formula, symmetry, method, result
GeSe2, P42/nmc, HSEsol, unit cell volume 152.8 Å³; number of formula units Z 2
Sr3NiO4, Immm, r²SCAN+U+rVV10, unit cell volume (Z = 2) 235.5 Å³
K4Na2PSb, Amm2, r2SCAN, unit cell volume 542.8 Å³; number of atoms in the cell 16
EuCu4As2, R-3m, r2SCAN, "unit cell volume (hexagonal axes, Z = 3) 340.2 Å³; volume per atom 16.20 Å³"
Rb2PbZnO4, I-4, r2SCAN, unit cell volume (16 atoms) 294.2 Å³
Cd2Hg4S3Se3, P3m1, HSE06, unit cell volume 330.9 Å³; number of atoms in the cell 12; volume per atom 27.57 Å³
KNbTe2, P-6m2, r²SCAN+rVV10, unit cell volume 111.4 Å³; number of formula units Z 1; volume per atom 27.84 Å³
TaVAl, Imma, PBEsol, unit cell volume (Z = 4) 181.4 Å³; volume per atom 15.12 Å³
Ir2Cu3, R-3m, r2SCAN, unit cell volume (hexagonal axes) 192.9 Å³; number of formula units Z 3; volume per atom 12.86 Å³
Li2CdSnTe4, Pmn21, r²SCAN+rVV10, unit cell volume (16 atoms) 520.2 Å³
Ru2Os3AlB4, Pmmm, r2SCAN, unit cell volume 109.3 Å³; number of formula units Z 1
V3IrO8, P2/m, LDA, unit cell volume (Z = 1) 115.3 Å³
BaSrScTaO6, F-43m, SevenNet-l3i5 (machine-learned potential), unit cell volume (Z = 4) 560.9 Å³; volume per atom 14.02 Å³
Sr2Ca3O5, R-3m, r2SCAN, unit cell volume (hexagonal axes) 452.7 Å³; number of formula units Z 3
BaZn2Si2O7, Cmcm, MACE-MPA-0 (machine-learned potential), unit cell volume 700.8 Å³; number of formula units Z 4
PdZrWSe6, Cm, rVV10, unit cell volume 414.6 Å³; number of formula units Z 2
Fe4PtMn4, I4/mmm, PBEsol, unit cell volume 197.7 Å³; number of formula units Z 2
HfZrNiRh, F-43m, r2SCAN, unit cell volume 269.3 Å³; number of atoms in the cell 16; volume per atom 16.83 Å³
ReC2, P63/mmc, PET-OMat-S (machine-learned potential), unit cell volume 57.25 Å³; number of formula units Z 2
Ag8GeTe6, P1, r²SCAN+rVV10, unit cell volume 390.0 Å³; number of atoms in the cell 15
ZrCu3S4, P-43m, PET-MAD-S 1.6 (machine-learned potential), unit cell volume (Z = 1) 170.6 Å³
TiV2RuN2, Imm2, r2SCAN, unit cell volume 131.3 Å³; number of atoms in the cell 12
TmGaO3, P63cm, r2SCAN, unit cell volume 354.9 Å³; number of atoms in the cell 30; volume per atom 11.83 Å³
lithium chromium oxide, P4/mmm, r²SCAN+U, unit cell volume 32.68 Å³; number of formula units Z 1
K2SnO2, P212121, HSE06, unit cell volume (20 atoms) 444.6 Å³; volume per atom 22.23 Å³
HfZrCN, P21/m, PBEsol, unit cell volume (Z = 2) 96.40 Å³; volume per atom 12.05 Å³
Ta3AgAu2, C2/m, HSE06, unit cell volume (Z = 2) 207.6 Å³; volume per atom 17.30 Å³
Cd3Zn2SeSTe3, Cm, HSE06, unit cell volume 583.7 Å³; number of atoms in the cell 20; volume per atom 29.18 Å³
KMgP, P4/nmm, r2SCAN, unit cell volume 149.6 Å³; number of atoms in the cell 6
Cs2TlInBr4, P2/m, r²SCAN+SOC, unit cell volume 339.5 Å³; number of formula units Z 1
RbTlO, C2/m, r²SCAN+rVV10, unit cell volume (Z = 4) 297.6 Å³; volume per atom 24.80 Å³
Na4Ta3NbO12, Im-3m, PBEsol, unit cell volume (40 atoms) 488.1 Å³; volume per atom 12.20 Å³